Calculated properties

| Formula | Symmetry | Case | Method | Remark | Result |
|---|---|---|---|---|---|
| La7Nb3W4O30 | P-1 | - | MPB, on r2SCAN with the gap of HSE06 | - | shortest wavelength at which a waveguide's dispersion is anomalous 586 nm |
| tetragonal LaAuIn2 | #139 | - | r²SCAN | - | states at the Fermi level 0.48 per eV per atom |
| Sr7Bi3O2 | I4/mmm | (101) surface | r²SCAN | - | work function 2.71 eV |
| rhombohedral BaCo(SeO4)2 | #148 | - | GW (G0W0 from r2SCAN) | - | calculated band gap 4.01 eV |
| tetragonal B5N2P2As | #119 | - | GGA-PBEsol | - | lowest optical phonon at the zone centre (negative if imaginary) 166.8 cm⁻¹ |
| orthorhombic Sr5ZnGa6S15 | #40 | - | r²SCAN | - | mean Bader basin volume (Sr) 19.5 Å³; mean Bader basin volume (Zn) 13.2 Å³; mean Bader basin volume (Ga) 12.2 Å³; mean Bader basin volume (S) 30.3 Å³ |
| La2InAl | P4/mmm | - | PET-MAD-S 1.6 (machine-learned potential) | doubtful: it relaxed to a cell whose proportions differ from the given one's by over 8% | elastic constant C11 40.44 GPa; elastic constant C12 62.05 GPa; elastic constant C13 40.91 GPa; elastic constant C33 39.85 GPa; elastic constant C44 30.62 GPa |
| Mn5Fe2 | C2/c | - | r²SCAN | - | shear modulus 40.4 GPa; Young's modulus 106 GPa; Poisson ratio 0.31; density 6.88 g/cm³; hydrostatic bulk modulus 91.5 GPa; universal anisotropy index 6.5 |
| orthorhombic ZrGeTe4 | #36 | - | phonons at Γ and the response to a field (r2SCAN+rVV10) | - | static permittivity, as AMSET was given it 16.7; polar phonon's effective energy 15 meV |
| tetragonal bismuth oxytelluride | #139 | ε_biax = -1.6% in the (001) plane | GGA-PBEsol | - | lowest optical phonon at the zone centre (negative if imaginary) 60.44 cm⁻¹ |
| hexagonal magnesium imide | #175 | - | r²SCAN | - | electron Frohlich coupling 1.68; electron polaron binding 114 meV; electron polaron mass 0.54 m_e; hole Frohlich coupling 5.64; mean longitudinal polar phonon 66 meV |
| monoclinic Mg2Sn2As3P | #5 | - | a model fitted to full electron-phonon transport (PBEsol, on bands fitted to HSE06's, with spin-orbit coupling) | - | best power factor with holes, as a mean over directions, by a model fitted to full matrix elements 11 μW/(cm K²) |
| junction between LaScO3 and KTaO3 grown on NdScO3(001) | - | - | a dielectric-dependent hybrid+SOC | - | hole barrier from the first layer into the second 0.035 eV; calculated first layer's gap 6.184 eV; calculated second layer's gap 3.717 eV |
| trigonal Mo2SeS3 | #156 | - | r2SCAN+rVV10 | - | highest mode slope 2.6 cm-1/GPa; highest mode Gruneisen parameter 0.23; least Gruneisen parameter of modes from 50 cm-1 0.23; bulk modulus 41 GPa |
| orthorhombic mercury selenide (001) | #59 | 12.8 Å slab | PBEsol+D3 | - | work function 4.64 eV |
| CsLuS2 | P63/mmc | - | r2SCAN+rVV10 | - | highest phonon frequency 297 cm-1; highest longitudinal phonon frequency at gamma 297 cm-1; mean phonon frequency 157 cm-1; Debye temperature of the mean phonon frequency 301 K; widest phonon gap 42 cm-1; zero point energy 29.2 meV/atom |